Simulation summary

## rocksalt SrO in Fm-3m, no. 225
rigid-ion Morse (force field) results
polycrystalline longitudinal sound velocity: 5.102 km/s
transverse sound velocity vt of the polycrystalline aggregate: 2.868 km/s
θD from the mean sound velocity: 369.3 K
expt.: longitudinal speed of sound = 5.771 km/s (rock salt, single crystal, 298 K, Hill average from single-crystal constants, ultrasonic pulse), transverse speed of sound = 3.435 km/s (rock salt, single crystal, 298 K, Hill average from single-crystal constants, ultrasonic pulse), Debye temperature = 437.8 K (rock salt, 298 K, from elastic constants, Hill average of single-crystal elastic constants, ultrasonic pulse)

## Y2MgGeO6 in R3
HSE results
calculated minimum direct band gap: 6.52 eV